{"compound": "cubic Ba2UMnS6", "space_group": "Fm-3m, No. 225", "method": "HSE06 hybrid DFT", "remark": "another spin order may be lower", "magnetic moment per formula unit [μB]": 5.0}
{"compound": "hexagonal LiTc3Pd2", "space_group": "P-6m2, No. 187", "method": "r2SCAN meta-GGA", "magnetic moment per formula unit [μB]": 0.00}
{"compound": "tetragonal CePt2Be2N", "space_group": "I4/mmm, No. 139", "method": "r2SCAN meta-GGA", "remark": "the magnetic order is undecided", "magnetic moment per formula unit [μB]": 1.07}
{"compound": "SrSb2Co2O7", "space_group": "C2", "method": "r2SCAN meta-GGA", "magnetic moment per formula unit [μB]": 0.00}
{"compound": "rhombohedral Y2Mg2Si2Te", "space_group": "R3m, No. 160", "method": "r2SCAN+rVV10", "magnetic moment per formula unit [μB]": 0.00}
{"compound": "tetragonal Y2TiN2", "space_group": "I4/mmm, No. 139", "method": "r2SCAN meta-GGA", "remark": "the magnetic order is undecided", "magnetic moment per formula unit [μB]": 0.2}
{"compound": "hexagonal Lu3Ru3GeAs2", "space_group": "P-62m, No. 189", "method": "r2SCAN meta-GGA", "magnetic moment per formula unit [μB]": 0.00}
{"compound": "PbSb2O6", "space_group": "P-31m", "method": "r2SCANh", "magnetic moment per formula unit [μB]": 0.00}
{"compound": "trigonal TlGa(SO4)2", "space_group": "P321, No. 150", "method": "r2SCAN meta-GGA", "magnetic moment per formula unit [μB]": 0.00}
{"compound": "SrV4O8", "space_group": "C2/m", "method": "r2SCAN+U", "remark": "the magnetic order is undecided", "magnetic moment per formula unit [μB]": 6.00}
{"compound": "rhombohedral Al2SiO", "space_group": "R-3m, No. 166", "method": "r2SCAN meta-GGA", "magnetic moment per formula unit [μB]": 0.00}
{"compound": "hexagonal Hf3Co3GeSi2", "space_group": "P-62m, No. 189", "method": "r2SCAN meta-GGA", "remark": "doubtful; another spin order may be lower", "magnetic moment per formula unit [μB]": 1.51}
{"compound": "filled skutterudite PrRu4P12", "method": "optB86b-vdW", "remark": "4f moments left out", "magnetic moment per formula unit [μB]": 0.00}
{"compound": "tetragonal TiFePd2", "space_group": "I4/mmm, No. 139", "method": "HSE06 hybrid DFT", "remark": "another spin order may be lower", "magnetic moment per formula unit [μB]": 2.98}
{"compound": "trigonal MnHgSSe", "space_group": "P3m1, No. 156", "method": "GGA-PBEsol", "remark": "another spin order may be lower", "magnetic moment per formula unit [μB]": 4.97}
{"compound": "tetragonal Tl2MgF4", "space_group": "I4/mmm, No. 139", "method": "r2SCAN+rVV10", "magnetic moment per formula unit [μB]": 0.00}
{"compound": "CaThAs2S2", "space_group": "Pm", "method": "GGA-PBE", "magnetic moment per formula unit [μB]": 0.00}
{"compound": "orthorhombic LiBeP", "space_group": "Pnma, No. 62", "method": "r2SCAN+rVV10", "magnetic moment per formula unit [μB]": 0.00}
{"compound": "triclinic Rb2MnFe3F10", "space_group": "P-1, No. 2", "method": "r2SCAN meta-GGA", "remark": "another spin order may be lower", "magnetic moment per formula unit [μB]": 0.94}
{"compound": "MnScO3", "space_group": "R3", "method": "r2SCAN meta-GGA", "magnetic moment per formula unit [μB]": 4.0}
{"compound": "trigonal YIn2N3", "space_group": "P3m1, No. 156", "method": "r2SCAN meta-GGA", "remark": "the magnetic order is undecided", "magnetic moment per formula unit [μB]": 0.04}
{"compound": "monoclinic TlCa2TaO6", "space_group": "P21/c, No. 14", "method": "r2SCAN+rVV10", "magnetic moment per formula unit [μB]": 0.00}
{"compound": "triclinic CsAu2F7", "space_group": "P1, No. 1", "method": "r2SCAN meta-GGA", "magnetic moment per formula unit [μB]": 0.00}
{"compound": "tetragonal RhPt5Zn4", "space_group": "P4/mmm, No. 123", "method": "r2SCAN meta-GGA", "magnetic moment per formula unit [μB]": 1.66}